Calculated properties

According to r²SCAN, CaAg10Al2 in Immm has a formation energy of -0.1 eV/atom.